{"compound": "AgMnO3", "space_group": "Im-3", "method": "r2SCAN+U", "energy above hull [meV/atom]": 66, "states at Fermi level [per eV per atom]": 0.19, "unenhanced Sommerfeld coefficient [mJ/(mol K²)]": 2.20, "density [g/cm³]": 6.76}